r2SCAN run on Ag3RhHfO5 (C2/m, monoclinic) finished: crystal density = 7.73 g/cc, energy relative to competing phases = 66 meV/atom, E_coh = 4.87 eV/atom
r²SCAN with HSE06 band edges run on Ba2GeO4 (P21/c, monoclinic), Cl substituting for O (ClO), 4e Wyckoff site, (x, y, z) = (0.3, 0.51, 0.07) finished: zero-phonon line for hole capture in charge state -1 = 4.02 eV, E_rel (h⁺ capture at q = -1) = 1.29 eV, ⟨ħω⟩ (h⁺ capture, initial q = -1) = 50 meV, lower limit on the Huang–Rhys factor for hole capture by a center of charge -1 = 25.9, classical barrier ΔEb for non-radiative hole capture in the -1 charge state = 1.45 eV, free-to-bound emission peak (radiative hole capture, initial q = -1) = 2.73 eV